Ti2V2AlC2N (space group P63/mmc); DFT-r2SCAN; theoretical band gap Eg: 0.00 eV
tetragonal ZrOS (space group P4/nmm); DFT-r2SCAN (remark: doubtful); total (electronic + ionic) dielectric constant: 21.8
L11 PtCu (space group R-3m, #166); DFT-r2SCAN; DOS within ~0.2 eV of EF: 0.388 states/eV per atom; Fermi-surface average of vF: 8.033 10⁵ m/s
InAsNi2O6 (space group R3, #146), on the lattice of InSbNi2O6; HSEsol; theoretical direct band gap: 2.274 eV; maximum spin magnetic moment on a single atom: 1.698 μB